Compound; Space group; Theory; Remark; Result
CuAuTa2Se5; P2/m; r²SCAN+rVV10; -; magnetic moment 0.00 μB/formula unit
Ni7Ge; Fm-3m; DFT (PBEsol); -; net magnetic moment 2.69 μB/formula unit
β-cristobalite silicon(IV) oxide; Fd-3m; HSE06 hybrid DFT; -; magnetic moment 0.00 μB per formula unit
LiY2RuO6; C2/m; HLE17; another spin order may be lower; net magnetic moment 3.0 μB per formula unit
CsGdZnTe3; Cmcm; r²SCAN0; in its own antiferromagnetic order; magnetic moment 0.00 μB/formula unit
RbNbS2; P-6m2; r²SCAN+rVV10; -; total magnetic moment 0.00 μB per formula unit
Fe12NiGe3; Pm-3m; r2SCAN meta-GGA; -; total magnetic moment per formula unit 31.4 μB
LiCuMnS2; P2/m; r2SCAN meta-GGA; -; total spin moment per formula unit 0.00 μB